DFT results

Ni2FeTi in I4/mmm, No. 139; PBEsol+DMFT; linear specific heat coefficient γ 55.40 mJ/(mol K²)
In5Ni2Y4 in P2/m, No. 10; DFT-r2SCAN; distance to the convex hull 55 meV per atom; atomization energy per atom 3.98 eV atom⁻¹; D(E_F) 0.60 per eV per atom; γ_bare 15.5 mJ/(mol K²); theoretical density 6.77 g/cc
NbO2 in I41/amd, No. 141; DFT-r2SCAN; distance to the convex hull 72 meV per atom; atomization energy per atom 6.76 eV atom⁻¹; D(E_F) 0.24 per eV per atom; γ_bare 1.68 mJ/(mol K²); theoretical density 5.85 g/cc [lab value: NbO2 (tetragonal, I41/a): cohesive energy = 6.9272 eV per atom (0 K), density = 5.9 g/cm³ (theoretical density)]
La2NF2 in P-3m1, No. 164; r²SCAN+rVV10; distance to the convex hull 80 meV per atom; atomization energy per atom 6.07 eV atom⁻¹; D(E_F) 0.35 per eV per atom; γ_bare 4.10 mJ/(mol K²); theoretical density 6.48 g/cc
AlPtTi6 in Pm-3, No. 200; PBEsol+DMFT; linear specific heat coefficient γ 36.720 mJ/(mol K²)
V2CoS4 in C2/m, No. 12; DFT-r2SCAN; constant-volume heat capacity at 50 K 23.8 J/(mol K); constant-volume heat capacity at 100 K 76.3 J/(mol K); constant-volume heat capacity at 200 K 135.1 J/(mol K); constant-volume heat capacity at 298 K 154.7 J/(mol K); constant-volume heat capacity at 600 K 169.4 J/(mol K); constant-volume heat capacity at 1000 K 172.9 J/(mol K)
Y3CSb in P4/mbm; DFT-r2SCAN; distance to the convex hull 46 meV per atom; atomization energy per atom 5.29 eV atom⁻¹; D(E_F) 0.72 per eV per atom; γ_bare 8.55 mJ/(mol K²); theoretical density 5.75 g/cc; heat of formation with spin-orbit effects included -0.788 eV atom⁻¹
Co-Sc-B glass (12 at.% Sc and 7 at.% B, balance Co); DFT-r2SCAN (remark: a learned potential made the glass); S_vib at T = 300 K 3.51 k_B per atom; zero-point energy per atom 38.7 meV per atom
AuFeSc2 in P4/mmm, No. 123; DFT-r2SCAN; distance to the convex hull 126 meV per atom; atomization energy per atom 4.45 eV atom⁻¹; D(E_F) 0.91 per eV per atom; γ_bare 8.52 mJ/(mol K²); theoretical density 7.99 g/cc; heat of formation with spin-orbit effects included -0.438 eV atom⁻¹
Ag2CuFeO4 in P2/m; r²SCAN+U, harmonic, at constant volume; harmonic lattice specific heat at T = 298 K at the r²SCAN+U level 161.6 J/(mol K)
Fe5NbTi2B2 in P4/mbm, No. 127; DFT-r2SCAN; distance to the convex hull 202 meV per atom; atomization energy per atom 5.38 eV atom⁻¹; D(E_F) 0.42 per eV per atom; γ_bare 9.8 mJ/(mol K²); theoretical density 7.45 g/cc
AlNiPt2Co2 in P4mm, No. 99; PBEsol+DMFT; linear specific heat coefficient γ 74.58 mJ/(mol K²)